crystal; space group; system; theory; remark; result; measured
strontium yttrium silver selenide SrYAgSe3; No. 63; -; r²SCAN-L; -; average volume per atom 25.7 Å3/atom; -
silver aluminum selenide; No. 115; -1.5% biaxial strain parallel to (001); DFT-HSE06; -; "lattice parameter a 3.887 angstrom; cell parameter along the c axis 6.461 angstrom; theoretical density 4.982 g cm⁻³; average nearest-neighbor distance 2.467 angstrom; smallest first-neighbour distance of aluminum 2.403 angstrom; longest Al bond length in the first coordination shell 2.403 angstrom"; unstrained AgAlSe2 (chalcopyrite, I-42d): density = 5.07 g/cm³ (X-ray)
calcium iron nickel carbide Ca4FeNi2C5; No. 12; -; DFT-r2SCAN; -; "conduction-band effective mass at 14° from [10−1] 0.54 m_0; conduction-band effective mass at 5° from [101] 1.9 m_0; conduction-band effective mass along b 2.9 m_0"; -
Nb5Ga3; I4/mcm; -; DFT-r2SCAN; metallic, and in good metals electrons carry most of the heat; "B/G 2.08; longitudinal elastic wave velocity (vl) 5.89 km/s; transverse speed of sound 3.19 km/s; average sound velocity 3.56 km/s; Debye temperature TD 413 K; minimal lattice thermal conductivity (k_min) 1.0 W m-1 K-1"; -
barium zirconium titanium oxide Ba2ZrTiO6; No. 225; substitutional N on the O site; r²SCAN with HSE06 band edges; -; "unpaired-spin count for q = +3 2; unpaired-spin count for q = +2 1; unpaired-spin count for q = +1 0.00; unpaired-spin count for q = 0 1; unpaired-spin count for q = -1 0.00"; -
C15H15FN2OS; No. 9; -; r²SCAN+rVV10; -; bulk elastic modulus 13 GPa; -
CsCmS2; R-3m; -; r²SCAN+rVV10; -; calculated band gap including spin-orbit coupling 2.10 eV; -
rhodium tantalum oxide RhTaO4; No. 65; -; DFT-r2SCAN; -; average volume per atom 11.2 Å3/atom; -
HfTa2 intermetallic; No. 12; -; DFT-r2SCAN; -; magnetization M 0.00 μB/atom; -
yttrium scandium silicide Y3ScSi3; No. 14; -; DFT-r2SCAN; -; formation energy per atom -0.84 eV per atom; -
MgCs2SiTe4; No. 121; -; DFT (LDA); -; calculated smallest direct gap 1.576 eV; -
BaZnGa3; I4mm; -; DFT-r2SCAN; -; "stiffness coefficient c11 84.8 GPa; stiffness coefficient c12 30.4 GPa; stiffness coefficient c13 40.5 GPa; stiffness coefficient c33 86.5 GPa; stiffness coefficient c44 41.6 GPa; stiffness coefficient c66 33.9 GPa"; -
Cs2GeS4; No. 12; -; r²SCAN+rVV10; -; "mean Bader charge on cesium atoms 0.82 e; mean Bader charge on germanium atoms 1.39 e; mean Bader charge on sulfur atoms -0.76 e"; -
palladium tin arsenide PdSn4As2; No. 12; -; r²SCAN+rVV10; -; "shortest Pd–Sn distance 2.61 angstrom; shortest Sn–As distance 2.65 angstrom"; -
barium mercury oxide BaHgO2; No. 166; -; G0W0 with the Bethe-Salpeter equation (from r²SCAN); -; "calculated optical gap E_opt from G_0W_0 plus the Bethe-Salpeter equation 3.65 eV; lowest G₀W₀-BSE excitation energy at Q = 0 3.73 eV; calculated excitonic binding energy entering the optical bandgap 0.97 eV"; -
K2BaGeSSe3; No. 1; -; DFT-PBEsol; -; average volume per atom 29.0 Å3/atom; -
palladium nickel germanide PdNi3Ge2; No. 156; -; PET-OMat-S (machine-learned potential); without LO-TO splitting; top zone-centre optical mode 278 1/cm; -
KLiSiAs2; C2/m; -; DFT-r2SCAN; -; "shortest Si–As distance 2.34 angstrom; shortest Li–As distance 2.47 angstrom; shortest K–As distance 3.36 angstrom"; -
yttrium fluoroselenide; No. 166; -; DFT-r2SCAN; -; "principal component of the electric field gradient at the selenium site 4.26 ×10²¹ V/m²; ηQ(Se) 0.00; principal component of the electric field gradient at the fluorine site -2.08 ×10²¹ V/m²; ηQ(F) 0.00"; -
bixbyite alumina; No. 206; -; r²SCAN + spin-orbit coupling; -; "SOC-induced valence-band spin splitting 0.00 meV; k-linear spin-splitting coefficient of the valence band 0.00 eV Å; conduction-band spin splitting 0.00 meV; spin-splitting parameter α of the conduction band 0.00 eV Å"; -
calcium chloride CaCl4; No. 2; -; optB88-vdW; -; formation energy per atom -1.72 eV per atom; -
Y2Se3; P21/m; -; DFT-PBEsol; -; mean Y-site bond distance (CN = 6) 2.846 angstrom; -
TiNi2Pd6; C2/m; -; DFT-r2SCAN; -; average volume per atom 14.0 Å3/atom; -
barium hexafluorotitanate; No. 166; -; DFT-r2SCAN; has imaginary modes; "optical permittivity ε_opt 2.53; real part of the refractive index 1.59; birefringence δ 0.042; sub-gap reflectivity R 0.052; clamped-ion polarisability 9.22 Å³ per formula unit; maximum polar-mode LO frequency ωLO 686 1/cm"; -